DFT results

- monoclinic HfZrO4 (001) [ferroelectric hafnia (100)] covered by orthorhombic Sr3GeO (010): r2SCAN+rVV10 work of separation 1.63 J/m², shortest distance across 1.92 Å, interface dipole -1.06 eV